Simulation summary

When fcc Cu is calculated with PBEsol, the unit cell volume is 45.76 Å³ and the number of atoms in the cell is 4.
When tetragonal Li₅Ti₄Ni₅Al₆ (space group I4̄m2) is calculated with PBE, the unit cell volume (Z = 2) is 523.2 Å³.
We ran r2SCAN on cubic Ge₇C (space group P4̄3m) and found that its unit cell volume is 158.1 Å³ and its number of atoms in the cell is 8.
We ran r²SCAN+rVV10 on trigonal SrMgAu₂Si₂ (space group P3̄m1) and found that its unit cell volume is 120.4 Å³ and its number of atoms in the cell is 6.
We ran r2SCAN on tetragonal Ti₂W₈Mn₅ (space group P4₂/mnm) and found that its unit cell volume (30 atoms) is 443.1 Å³.
When orthorhombic AgAu₂GeS₄ (space group I222) is calculated with r²SCAN+rVV10, the unit cell volume is 342.6 Å³, the number of formula units Z is 2 and the volume per atom is 21.41 Å³.
When ScNiRh2B2 (space group Cccm) is calculated with PET-OMat-S (machine-learned potential), the unit cell volume (24 atoms) is 289.3 Å³ and the volume per atom is 12.05 Å³.
We ran r2SCAN on orthorhombic Tl₃VO₄ (space group Imm2) and found that its unit cell volume is 314.9 Å³ and its number of atoms in the cell is 16.